Simulation summary

F incorporated on the O sublattice in columbite-type MgV₂O₆ in Pbcn, orthorhombic (site 8d at 0.1 0.4 0.05) was studied in r2SCAN with HSE06 band edges (remark: further charges may be stable), where its E(0/+1) - E_VBM equals 2.51 eV and its E_CBM - E(0/+1) equals 1.05 eV.

Within DD-RSH-CAM, W incorporated on the Ta sublattice in lithiowodginite (LiTa₃O₈) (site 4e at 0 0.67 0.25) is found to have an E(0/+1) - E_VBM of 4.08 eV, an E_CBM - E(0/+1) of 2.14 eV, an E(−1/0) - E_VBM of 4.51 eV, an E_CBM - E(−1/0) of 1.70 eV, an E(−2/−1) - E_VBM of 5.14 eV and an E_CBM - E(−2/−1) of 1.07 eV.

F on Se's site in orthorhombic Bi2Se3 in Pnma (site 4c at 0.22 0.25 0.3) was studied in DD-RSH-CAM, where its E(0/+1) - E_VBM equals 1.47 eV and its E_CBM - E(0/+1) equals 0.00 eV.

Within HSE06, Sn incorporated on the In sublattice in In₂TiO₅ in Pnma, orthorhombic (site 4c at 0.17 0.25 0.74) is found to have an E(0/+1) - E_VBM of 3.69 eV and an E_CBM - E(0/+1) of 0.00 eV.

Si incorporated on the Mo sublattice in 2H-MoS₂ was studied in HSE06, where its E(−1/0) - E_VBM equals 0.33 eV, its E_CBM - E(−1/0) equals 1.12 eV, its E(−2/−1) - E_VBM equals 0.84 eV and its E_CBM - E(−2/−1) equals 0.61 eV.

Within HSE06, a La vacancy defect in LaCuHf₂N₄ in Cmcm, orthorhombic is found to have an E(−3/−2) - E_VBM of 0.56 eV and an E_CBM - E(−3/−2) of 0.44 eV.

Within r2SCAN with HSE06 band edges, N incorporated on the O sublattice in ScVO₂(SeO₃)₂ in P2₁/c, monoclinic (site 4e at 0.5 0.57 0.97) is found to have an E(+1/+2) - E_VBM of 0.51 eV, an E_CBM - E(+1/+2) of 3.45 eV, an E(0/+1) - E_VBM of 0.84 eV, an E_CBM - E(0/+1) of 3.12 eV, an E(−1/0) - E_VBM of 1.57 eV and an E_CBM - E(−1/0) of 2.39 eV.

Within HSE06, N incorporated on the P sublattice in ordered Sr₀.₅Ca₀.₅P in P-62m, hexagonal (site 4h at 1/3 2/3 0.31) is found to have an E(0/+1) - E_VBM of 0.27 eV and an E_CBM - E(0/+1) of 0.86 eV.